Calculations on Sc3O2Se2 (C2/m) with r2SCAN (remark: metallic, and in good metals electrons carry most of the heat) yield a Pugh's ductility index (B/G) of 1.86, a speed of longitudinal sound waves of 6.07 km s⁻¹, a v_t of 3.39 km s⁻¹, an average sound velocity of 3.78 km s⁻¹, a Debye temperature θ_D of 437 K and a κ_ph,min of 1.1 W/m-K. With r2SCAN, we obtain for NaPtAlO4 (Imma) a Pugh's ductility index (B/G) of 2.42, a speed of longitudinal sound waves of 5.96 km s⁻¹, a v_t of 3.08 km s⁻¹, an average sound velocity of 3.44 km s⁻¹, a Debye temperature θ_D of 460 K and a κ_ph,min of 1.4 W/m-K. Calculations on Ba5Hf2N6 (P-1) with r2SCAN yield a Pugh's ductility index (B/G) of 2.22, a speed of longitudinal sound waves of 3.86 km s⁻¹, a v_t of 2.05 km s⁻¹, an average sound velocity of 2.29 km s⁻¹, a Debye temperature θ_D of 245 K and a κ_ph,min of 0.57 W/m-K. With r2SCAN, we obtain for ZrPtGe (F-43m) a Pugh's ductility index (B/G) of 2.36, a speed of longitudinal sound waves of 4.92 km s⁻¹, a v_t of 2.56 km s⁻¹, an average sound velocity of 2.87 km s⁻¹, a Debye temperature θ_D of 317 K and a κ_ph,min of 0.77 W/m-K.